Compound; Symmetry; Method; Isochoric heat capacity CV at T = 50 K [J/(mol K)]; Isochoric heat capacity CV at T = 100 K [J/(mol K)]; Isochoric heat capacity CV at T = 200 K [J/(mol K)]; Isochoric heat capacity CV at T = 298 K [J/(mol K)]; Isochoric heat capacity CV at T = 600 K [J/(mol K)]; Isochoric heat capacity CV at T = 1000 K [J/(mol K)]
LaRbO2; R-3m, No. 166; r²SCAN; 28.4; 56.0; 81.6; 90.4; 97.2; 98.8
β-cadmium oxalate (CdC2O4); -; r²SCAN; 24.5; 53.9; 86.8; 107.1; 141.4; 158.9
AlBS3; Cmc2_1, No. 36; r2SCAN+rVV10; 9.0; 35.5; 77.0; 97.0; 116.5; 121.5
Al3Pd2La; P6/mmm, No. 191; r²SCAN; 44.4; 92.4; 129.0; 139.2; 147.0; 148.8